DFT results

- Cu2CoTeO6 [I2_12_12_1]: HSE06 computed energy band gap 2.80 eV
- clausthalite (PbSe): GW (G₀W₀@r²SCAN) computed energy band gap 0.87 eV [measured: band gap = 0.26 eV (rocksalt, direct)]
- Cs2Fe(CO3)2 [C2/m]: HSE06 computed energy band gap 4.02 eV
- CsY4SnS4 [R-3m]: r2SCAN computed energy band gap 0.00 eV
- KRuRhAs2 [I-4m2]: r2SCAN computed energy band gap 0.00 eV
- AlOCl [Pmmn]: PBE computed energy band gap 5.57 eV
- Ga7P2As3Sb2 [R3m]: TM computed energy band gap 0.00 eV
- LiTlBa2Mg4W2O8(PO4)4 [C2]: r²SCAN+rVV10 computed energy band gap 2.51 eV
- Tl3Ce3PaS8 [R-3m]: HSE06 computed energy band gap 1.95 eV
- Zn2RhO4 [P4_122]: HSE06 computed energy band gap 1.29 eV
- ZnS [P3m1], +2% biaxial strain in the (10-10) plane: r2SCAN computed energy band gap 2.48 eV [measured: unstrained ZnS (zincblende, F-43m): band gap = 3.66 eV (300 K, direct)]
- Cd4MnS4Se [I-4], (100) facet, film 9.2 angstroms in thickness: HSE06 computed energy band gap 2.19 eV
- KNiP3O9 [R3]: HSE06 computed energy band gap 6.21 eV
- C16H8N2 [P-1]: HSE06 computed energy band gap 2.00 eV
- TlVSbCl6 [P312]: HSE06 computed energy band gap 3.00 eV
- SrAg4Sb2 [R-3m], +3% [11-20] uniaxial strain: r2SCAN computed energy band gap 0.00 eV